cubic MgRh₂In (space group Fm3̄m, no. 225) / HSE06 (remark: doubtful: it includes the strain energy of another functional's geometry) / heat of formation: -0.75 eV per atom
orthorhombic LiCaAs (space group Pnma, no. 62) / r²SCAN / r.m.s. amplitude of vibration of lithium parallel to the a axis at 298 K: 0.134 Å / rms vibrational amplitude of Li in the b direction at 298 K: 0.114 Å / u_rms of Li along c at 298 K: 0.117 Å / r.m.s. amplitude of vibration of calcium parallel to the a axis at 298 K: 0.093 Å / rms vibrational amplitude of Ca in the b direction at 298 K: 0.098 Å / u_rms of Ca along c at 298 K: 0.106 Å
trigonal ordered Sn₀.₂₅Si₀.₂₅Ge₀.₅ (space group P3̄m1, no. 164), (101̄0) slab, hydrogen-terminated film, 10.7 Å thick / HSE06 / E_vac − E_CBM: 3.75 eV
monoclinic Cr₂Rh₈Zn (space group C2/m, no. 12) / r²SCAN / absolute value of the nuclear quadrupole coupling constant of zinc: 1.78 MHz / highest-frequency Zn NQR line: 0.531 MHz
Li2SrPuBr8 (space group P-1) / HSE06 / computed energy gap: 1.95 eV
tetragonal Mo₂FePt₉ (space group P4/mmm, no. 123), fixed Cr₂FePt₉ cell / BEEF-vdW / electronic density of states near the Fermi level (within about 0.4 eV): 1.177 states/eV per atom / spin polarization near the Fermi level: -9.05 % / maximum local spin moment: 3.207 Bohr magnetons
rhombohedral Hf₂InN (space group R3̄m, no. 166), uniaxial [112̄0] strain of -1% / MS1 (remark: doubtful) / average electron speed at the Fermi level: 4.816 10⁵ m/s
tetragonal CaAuGa₆ (space group P4/mmm, no. 123), pressurized to 10 GPa / PBEsol / electronic density of states near the Fermi level (within about 0.2 eV): 0.213 states/eV per atom
film of Cu₃Sn(100) on ZrSe₂(0001) / r2SCAN+rVV10 (remark: this method failed a lab check: work of separation) / separation work: 0.57 J m-2
Sr2CaPt7B2 (space group R-3m) / r²SCAN (remark: metallic, and in good metals electrons carry most of the heat) / bulk/shear modulus ratio: 2.20 / longitudinal sound velocity: 4.22 km s⁻¹ / vt: 2.24 km s⁻¹ / average elastic wave velocity vm: 2.51 km s⁻¹ / T_Debye: 290 K / minimum lattice thermal conductivity: 0.73 W/(m·K)
Ba2YTaO6 (space group I4/m), Ta on Y's site, in the growth that favours it most / r2SCAN with HSE06 band edges / defect formation energy of the +2 charge state for EF at the valence band edge: -8.32 eV / defect formation energy of the +1 charge state for EF at the valence band edge: -3.70 eV / defect formation energy of the 0 charge state for EF at the valence band edge: 1.35 eV / defect formation energy of the -1 charge state for EF at the valence band edge: 6.04 eV
cubic Na₃TeF (space group Pm3̄m, no. 221), temperature: 900, bands: hse06, carriers: electrons, doping: 19 / AMSET without the carriers' screening of phonons (r2SCAN's bands fitted to HSE06's, without spin-orbit coupling) / Seebeck coefficient calculated with AMSET at 900 K and an electron concentration of 10¹⁹ cm⁻³: -268 μV K⁻¹ / peak n-type thermoelectric power factor S²σ at 900 K from AMSET: 1.9 μW/(cm K²) / maximum n-type power factor along the best axis at 900 K (AMSET): 1.9 μW/(cm K²) / n-type power factor anisotropy at 900 K (AMSET, best-axis peak over worst-axis value at the same doping): 1.0 / peak dimensionless figure of merit for electron carriers at 900 K with an assumed phonon thermal conductivity κph: 0.15
Y10Bi3Sb3 (space group P-62m) / r2SCAN+rVV10 / modulus of rigidity: 39.6 GPa / Young's modulus E: 99.6 GPa / lateral contraction ratio ν: 0.26 / density: 6.97 g cm⁻³ / bulk modulus: 67.6 GPa / universal elastic anisotropy index: 0.11
tetragonal SrHf₂Pt₂ (space group I4/mmm, no. 139) / PET-OMat-S (machine-learned potential) / lowest zone-centre optic mode frequency (negative when imaginary): 98.28 cm-1
TiFeNiIr (space group Pmmm) / r²SCAN / average QTAIM atomic volume of Ti: 8.8 Å^3 / average QTAIM atomic volume of Fe: 11.4 Å^3 / average QTAIM atomic volume of Ni: 12.4 Å^3 / average QTAIM atomic volume of Ir: 19.2 Å^3
orthorhombic SrZnGa (space group Imm2, no. 44) / PET-OMat-S (machine-learned potential) / isotropic shear modulus μ (Hill approximation): 22.89 GPa / E_Hill: 56.27 GPa / isotropic Poisson ratio (VRH): 0.229 / longitudinal wave speed cL in a polycrystal: 3.582 km s⁻¹ / aggregate shear-wave velocity VS: 2.123 km s⁻¹ / θD from elastic constants: 241.8 K